DFT results

r2SCAN meta-GGA run on Cu5S4 (I-42m, No. 121) finished: visible light transmittance of a 10 nm film = 88 %, bandwidth of hyperbolic dispersion = 0.00 eV, absorptive part ε_2 of the interband dielectric function averaged from 800 to 2500 nm = 9.5